Calculated properties

At the GGA-PBEsol level, Cr5Si (space group Cmmm) shows a density of 7.15 g/cm³, an energy above competing phases of 69 meV/atom and a states at Fermi level of 0.41 per eV per atom. According to r²SCAN, CaCdSiO4 (space group Pnma) has a volume of 13.5 Å³/atom. At the r²SCAN+rVV10 with HSE06 band edges level, a film of SrTiO3(110) on CaP(10-10) shows a valence offset (film less substrate) of -2.40 eV and a conduction offset (film less substrate) of -0.10 eV. According to r²SCAN+rVV10, C7H8ClN3O4 (space group Cc) has an elastic constant (C11) of 21.2 GPa, an elastic constant (C12) of 14.9 GPa, an elastic constant (C13) of 14.4 GPa, an elastic constant (C22) of 23.6 GPa, an elastic constant (C23) of 11.4 GPa and an elastic constant (C33) of 21.7 GPa. At the r²SCAN+rVV10 level, Ca4P2Se (space group Fd-3m) shows an energy above hull of 96 meV/atom, a cohesive energy of 4.19 eV/atom and a density of 2.31 g/cm³. According to r²SCAN, CoSbTe (space group Pmn21) has a plasma energy (a) of 2.3 eV, a plasma energy (b) of 1.4 eV and a plasma energy (c) of 1.8 eV. At the HSE06+SOC level, electrons in BaTa2O3(AsO4)2 (space group R-3m) shows a highest power factor over relaxation time (with a coefficient of at least 100 microvolt per K, 600 K) of 10 ×10¹⁰ W/(m K² s). According to r²SCAN shifted to the HSE06 gap, KNd(CO3)2 (space group Pmn21) has a refractive index at long wavelengths of 1.65, an electronic permittivity of 2.72, a refractive index at 589 nm of 1.67, a birefringence at long wavelengths of 0.032, a birefringence at 589 nm of 0.034 and a Abbe number of 59. According to r²SCAN, Bi3AlO6 (space group Cmc21) has a nearest neighbours (Al–O) of 1.75 Å and a nearest neighbours (Bi–O) of 2.18 Å. According to HSE, CuFe5O8 (space group F-43m) has a theoretical least direct gap of 0.79 eV. According to r²SCAN+U, CsK2WF6 (space group P21/c) has a formation energy of -2.86 eV/atom. According to r²SCAN, MgNi2Ga3 (space group Cmcm) has a unscreened plasma energy of free electrons of 5.40 eV, a least unscreened plasma energy over polarisations of 4.14 eV, a lowest plasmon of 14.55 eV, a plasmonic quality −ε1/ε2 at 633 nm of 0.33, a sunlight absorbed by an opaque piece of 37 % and a daylight through a 10 nm film of 32 %. At the r²SCAN level, B and Si on each other's sites in Sc2Rh5SiB2 (space group P4/mbm) (charge: 0) shows an energy to exchange two nearby atoms of 2.17 eV. According to r²SCAN+rVV10, Rb3LaTb2Se6 (space group C2/m) has a volume of 31.4 Å³/atom. According to HSE06+SOC, electrons in Bi3ScS6 (space group P21/m) has a Seebeck coefficient at 300 K (doping 1e+18 per cm³) of -455 μV/K, a Seebeck coefficient at 300 K (doping 1e+19 per cm³) of -264 μV/K and a Seebeck coefficient at 300 K (doping 1e+20 per cm³) of -114 μV/K. At the SevenNet-l3i5 (machine-learned potential) level, Sc3FeGa3Ge2 (space group P-62m) (+2% biaxial strain in the (10-10) plane) shows an energy relative to the unstrained cell of 5.639 meV/atom and a mean in-plane stress, positive in tension of 2.599 GPa. According to GGA-PBEsol, B2 IrAl (space group Pm-3m) (+2.25% biaxial strain in the (110) plane) (remark: without LO-TO splitting) has a highest zone-center phonon frequency of 303 cm-1. According to r²SCAN+U+rVV10, CsMoH2Cl8 (space group P-1) has an energy above hull of 7 meV/atom and a density of 2.90 g/cm³. According to PET-MAD-S 1.6 (machine-learned potential), ScCu3In2O6 (space group P-3m1) has a shear modulus (Hill average) of 41.82 GPa, a Young's modulus (Hill average) of 114.0 GPa, an elastic constant C11 of 190.1 GPa, an elastic constant C12 of 75.87 GPa, an elastic constant C13 of 109.0 GPa and an elastic constant C33 of 356.5 GPa. At the r²SCAN+SOC level, AgBiSnSe3 (space group P21/m) shows a valence spin splitting of 0.00 meV, a valence spin splitting coefficient α of 0.00 eV Å, a conduction spin splitting of 0.00 meV and a conduction spin splitting coefficient α of 0.00 eV Å. According to r²SCAN, Ru2Rh (space group C2/m) has an elastic constant (C44) of 172 GPa, an elastic constant (C55) of 183 GPa, an elastic constant (C66) of 143 GPa, an elastic constant (C15) of -49.2 GPa, an elastic constant (C25) of 6.1 GPa and an elastic constant (C35) of 15.7 GPa. At the GGA-PBEsol level, YAgSe2 (space group P-421m) shows an elastic constant C13 of 43.85 GPa, an elastic constant C33 of 76.38 GPa, an elastic constant C44 of 30.23 GPa, a Poisson's ratio (Hill average) of 0.288, a longitudinal speed of sound in a polycrystal of 3.908 km/s and a transverse speed of sound in a polycrystal of 2.131 km/s. At the HSE level, SrRuCoAs2 (space group I-4m2) shows a density of states within about 0.4 eV of the Fermi level of 0.288 states/eV per atom. At the r²SCAN level, Rb2Ti4O9 (space group C2/m) shows an elastic constant (C11) of 70.6 GPa, an elastic constant (C12) of 46.5 GPa, an elastic constant (C13) of 54.5 GPa, an elastic constant (C22) of 212 GPa, an elastic constant (C23) of 63.8 GPa and an elastic constant (C33) of 153 GPa.